{"formula": "Mg2Rh9Zn", "sg": "P4/mmm", "case": "Ru_Rh (site 1 of 4), 1 in 36", "xc": "hybrid DFT (HSE06)", "substitution energy [eV]": 0.79}
{"formula": "ZrNb2WN4", "sg": "P3m1", "case": "Hf_Nb (site 1 of 2), 1 in 8", "xc": "hybrid DFT (HSE06)", "substitution energy [eV]": -0.86}
{"formula": "CaPtGe", "sg": "P213", "case": "Na_Ca, 1 in 8", "xc": "DFT (PBEsol)", "substitution energy [eV]": 1.51}
{"formula": "Ag3P11", "sg": "Cm", "case": "Pb_P (site 5 of 7), 1 in 22", "xc": "DFT (r2SCAN)", "substitution energy [eV]": 0.96}
{"formula": "Ba2CaBiO6", "sg": "R-3", "case": "Cd_Ca, 1 in 4", "xc": "hybrid DFT (HSE06)", "remark": "doubtful: it includes the strain energy of another functional's geometry", "substitution energy [eV]": 3.75}
{"formula": "HfSn3S8", "sg": "Pm", "case": "In_Sn (site 2 of 3), 1 in 6", "xc": "rVV10", "substitution energy [eV]": 0.45}
{"formula": "KCdCO3F", "sg": "P-6c2", "case": "Ba_K, 1 in 6", "xc": "DFT (PBEsol)", "substitution energy [eV]": -1.06}
{"formula": "SrCa5S6", "sg": "C2/m", "case": "Bi substituting for S (site 1 of 2), 1 in 18", "xc": "r2SCAN+D3(BJ)", "substitution energy [eV]": 5.16}
{"formula": "TiNi3Si8", "sg": "C2/m", "case": "As substituting for Si (site 2 of 4), 1 in 24", "xc": "DFT (r2SCAN)", "substitution energy [eV]": 0.89}
{"formula": "InGa3P2As2", "sg": "Amm2", "case": "Se_As, 1 in 8", "xc": "DFT (r2SCAN)", "substitution energy [eV]": 0.51}
{"formula": "digallium pentatelluride", "sg": "I4/m", "case": "Na_Te (4-fold site), 1 in 20", "xc": "PBEsol+D3(BJ)", "remark": "doubtful: it includes the strain energy of another functional's geometry", "substitution energy [eV]": -0.85}
{"formula": "L12 trinickel aluminide", "case": "Li_Ni, 1 in 24", "xc": "DFT (r2SCAN)", "substitution energy [eV]": 0.61}
{"formula": "Sc5SiS4", "sg": "I4/m", "case": "Al_Si, 1 in 4", "xc": "DFT (r2SCAN)", "substitution energy [eV]": 1.76}
{"formula": "Nb5Ir4Rh", "sg": "P4/mmm", "case": "Pd_Rh, 1 in 4", "xc": "r2SCAN+SOC", "remark": "doubtful: it includes the strain energy of another functional's geometry", "substitution energy [eV]": 0.23}
{"formula": "Ba2SrCl6", "sg": "P-62m", "case": "S_Cl (12-fold site), 1 in 36", "xc": "r2SCAN+D3(BJ)-ATM", "remark": "doubtful: it includes the strain energy of another functional's geometry", "substitution energy [eV]": 3.35}
{"formula": "Mg12RhIn3", "sg": "P4/mmm", "case": "Pb substituting for In (site 2 of 2), 1 in 6", "xc": "DFT-LDA", "remark": "doubtful: it includes the strain energy of another functional's geometry", "substitution energy [eV]": 0.00}
{"formula": "lithium permanganate", "sg": "Cmcm", "case": "Mg_Li, 1 in 8", "xc": "DFT (PBEsol)", "substitution energy [eV]": -1.95}
{"formula": "chalcopyrite AgGaS2", "sg": "I-42d", "case": "Hg substituting for Ag, 1 in 8", "xc": "hybrid DFT (HSE06)", "remark": "doubtful: it includes the strain energy of another functional's geometry", "substitution energy [eV]": 1.60}
{"formula": "Ca3LaPt8", "sg": "Cm", "case": "Y_Ca (next to 4 Ca and 12 Pt), 1 in 9", "xc": "r2SCAN+SOC", "remark": "doubtful: it includes the strain energy of another functional's geometry", "substitution energy [eV]": -0.58}
{"formula": "Sc4SiTe3", "sg": "P2/c", "case": "S_Te (site 1 of 3), 1 in 12", "xc": "hybrid DFT (HSE06)", "remark": "doubtful: it includes the strain energy of another functional's geometry", "substitution energy [eV]": -1.11}
{"formula": "CrNiF6", "sg": "R-3", "case": "Cl_F, 1 in 24", "xc": "DFT (PBEsol)", "substitution energy [eV]": 2.35}
{"formula": "WMoSi4C6", "sg": "P3m1", "case": "B_Si (site 1 of 4), 1 in 16", "xc": "hybrid DFT (HSE06)", "remark": "doubtful: it includes the strain energy of another functional's geometry", "substitution energy [eV]": 1.71}
{"formula": "SnGe3S2Te2", "sg": "Pm", "case": "N_S (5-fold site), 1 in 8", "xc": "DFT (PBEsol)", "substitution energy [eV]": 1.76}
{"formula": "Zn4S3Se", "sg": "P63mc", "case": "Br substituting for Se, 1 in 6", "xc": "hybrid DFT (HSE06)", "remark": "doubtful: it includes the strain energy of another functional's geometry", "substitution energy [eV]": 2.12}